Simulation summary

Ga4 Ir5 Mg1 (P4/mmm); r2SCAN; plasma frequency 4.98 eV; rms Fermi velocity ⟨v_F²⟩^(1/2) 9.46 ×10⁵ m/s; ρ0 × λ 20.2 ×10⁻¹⁶ Ω m²; minimum unscreened plasma frequency 4.55 eV; ħω_p (max) 5.18 eV; figure of merit ρλ along the optimal transport axis 18.4 ×10⁻¹⁶ Ω m²
Na2 O7 P2 Pd1 (C2/c); r2SCAN; Pugh's ratio B/G 1.82; longitudinal acoustic velocity 4.88 km/s; S-wave velocity VS 2.75 km/s; mean sound velocity vm 3.06 km/s; θD 388 K; glass limit of κ_lat 1.0 W m-1 K-1
Fm-3m CaF₂(111)/P6₃mc CdBr₂(0001) [4H polytype] stack; r2SCAN+rVV10; work of separation per unit area 0.272 J m⁻²; shortest interatomic distance across the interface 3.29 Å; interface dipole Δ 0.300 eV
Sr9Cu2Zn4O14 (C2/m); r2SCAN; 3d orbital population per Cu atom (occupied states) 9.5; occupied Cu 3d band centre relative to the VBM -1.38 eV; 3d orbital population per Zn atom (occupied states) 9.9; occupied Zn 3d band centre relative to the VBM -5.23 eV; 2p orbital population per O atom (occupied states) 5.4; occupied O 2p band centre relative to the VBM -2.20 eV
Ce2Ru2In3 (Pnma), 99Ru Mössbauer spectrum; r2SCAN; average Mössbauer isomer shift (IS) referenced to ruthenium metal -0.55 mm/s
At2 Ca1 Cl2 Cs2 (I4/mmm); HSE06; computed direct gap Eg^dir 4.62 eV; computed band gap including spin-orbit coupling 3.73 eV; computed Eg^dir (with SOC) 3.73 eV
bcc Sb; r2SCAN+rVV10; reflectivity at 450 nm 86 %; reflectivity at 550 nm 84 %; reflectivity at 633 nm 85 %; reflectivity at 650 nm 85 %
Tl2BaNbCl8 (P2/m); r2SCAN+rVV10; average QTAIM atomic volume of Tl 31.5 Å^3; average QTAIM atomic volume of Ba 28.0 Å^3; average QTAIM atomic volume of Nb 12.3 Å^3; average QTAIM atomic volume of Cl 31.0 Å^3
In1 Mg1 Y1 (P-62m); r2SCAN; unscreened plasma energy ħω_pl 1.7 eV; rms Fermi velocity 0.47 ×10⁶ m/s; spin-summed Fermi-level DOS 0.13 per eV per atom; electron–phonon coupling constant λ 0.08; transport EPC parameter 0.09; phonon energy ħω where cumulative λtr(ω) reaches λtr/2 16 meV
fluorite CaF₂, point defect Y_Ca; HSE06 (remark: the host may rearrange around Y_Ca(-1)); (+/-) level relative to the valence band maximum 8.80 eV; (+/-) level's depth below the conduction band minimum 0.65 eV
Al2 Au1 Zr1, thin (001)-oriented layer, thickness ≈ 13 Å, indices referred to the ordered cell, Sn substituted for the outermost Al; TM; computed Eg 0.0 eV
Sb2S2Te, sheet, two layers, parallel, S over Te; rev-vdW-DF2; electron affinity 5.1 eV
At3 Ca1 Na1 (P6₃/mmc), P = 3 GPa; r2SCAN+D3(BJ)-ATM; lowest ω_opt(Γ) (< 0 if imaginary) -69.46 1/cm; average electronic part of the relative permittivity 4.265; static refractive index n(0) averaged over directions 2.065; ne − no -0.067
ε-Ag₂V₄O₁₁ (C2/m), point defect N_O, Wyckoff position 4i (0.32, 0, 0.36); r2SCAN with HSE06 band edges (remark: further charges may be stable); luminescence band width at room temperature for capture of a hole by the defect with charge -1 0.38 eV
H1 K1 O3 S1 (P-1); r2SCAN; cell volume per atom 13 Å³ per atom
FeF₂·2H₂O (C2/m); r2SCAN+U+rVV10; cell volume per atom 9 Å³ per atom